DFT results

At the r²SCAN+rVV10 level, C₁₂H₁₄AgN₃O₃S (Pc) shows a hole DOS mass mdh of 7.2 m₀, a valence band effective density of states Nv at 300 K of 4.9e+20 cm⁻³ and an energy offset between the first and second valence bands of 0.03 eV.